First-principles data

Bi2RhZr4 [I4/mcm, tetragonal] | DFT-r2SCAN | electric field gradient Vzz at Zr 5.78 ×10²¹ V/m² | quadrupole asymmetry parameter for zirconium 0.01 | absolute value of the nuclear quadrupole coupling constant of zirconium 24.6 MHz | highest Zr NQR frequency 7.38 MHz | electric field gradient Vzz at Rh -0.60 ×10²¹ V/m² | quadrupole asymmetry parameter for rhodium 0.00
FeCoLi2O4 [C2/c, monoclinic] | r²SCAN+U | mean Bader basin volume V_Bader of Li 3.0 Å³ | mean Bader basin volume V_Bader of Co 7.6 Å³ | mean Bader basin volume V_Bader of Fe 7.4 Å³ | mean Bader basin volume V_Bader of O 12.8 Å³
NbO2 [P2_1/c, monoclinic] | DFT-r2SCAN | N(EF) 0.073 per eV per atom
Cr3NiO6 [R3, rhombohedral] | r²SCAN+U | bulk modulus B0 227 GPa
Ge5Si3C6 [Cm, monoclinic], (001) biaxial strain, ε = +2% | PET-OMat-S (machine-learned potential) | average volume per atom 13.4 Å^3/atom
BaV2O6·H2O [P2_12_12_1, orthorhombic] | r²SCAN+D4 | elastic stiffness coefficient c33 32.5 GPa | elastic stiffness coefficient c44 17.7 GPa | elastic stiffness coefficient c66 27.8 GPa
Nb2Ca2O7 [P-1, triclinic] | DFT-r2SCAN | average second-order on-site IFC of Ca atoms 112 N/m | average second-order on-site IFC of Nb atoms 702 N/m | average second-order on-site IFC of O atoms 225 N/m
NiYO3 [Pnma, orthorhombic], (0 0 1) surface | DFT-r2SCAN | work function φ 5.54 eV
amorphous Si40N40O20, point defect C_O, mean value for the sites sampled | DFT-HSE06 (remark: this method failed its lab check in oxides; a learned potential made the glass) | (-/2-) double acceptor level above the valence band 3.08 eV | (-/2-) double acceptor level below the conduction band 1.61 eV | (2+/0) transition level above the valence band 0.87 eV | (2+/0) transition level below the conduction band 3.81 eV | (+/-) transition level above the valence band 1.75 eV | (+/-) transition level below the conduction band 2.93 eV
Zn2AuZr3 [P4/mmm, tetragonal] | DFT-r2SCAN | electric field gradient Vzz at Zn 0.26 ×10²¹ V/m² | quadrupole asymmetry parameter for zinc 0.00 | absolute value of the nuclear quadrupole coupling constant of zinc 0.763 MHz | highest Zn NQR frequency 0.229 MHz
IrLa6P2Se3 [C2/m, monoclinic] | r²SCAN+rVV10 | interband ε2 at 0.5 eV 40 | interband ε2 at 0.75 eV 18 | interband ε2 at 1 eV 7.9 | interband ε2 at 1.25 eV 5.4 | interband ε2 at 1.5 eV 3.7 | interband ε2 at 2 eV 2.0
W3B2 [P4/mbm, tetragonal], point defect V_W⁰ (4-fold site), periodic cell with 30 atoms | HISS | N(E) within ~0.4 eV of EF 0.302 states/eV per atom
PaY2Cs2Se6 [C2/m, monoclinic] | r²SCAN+rVV10 | ΔE to next VB (same spin) 1.83 eV | depth of the opposite-spin valence-band top below the VBM 1.74 eV
Pd3NdS4 [Pm-3n, cubic] | DFT-r2SCAN | NN Pd–S separation 2.38 Å | NN Nd–S separation 2.92 Å
In3VF6 [Pnnm] | r²SCAN+U | hull distance 34 meV atom⁻¹ | mass per unit volume 4.63 g/cc
AlGaCu2S4 [I-4, tetragonal] | DFT-r2SCAN | elastic tensor component C16 0.3 GPa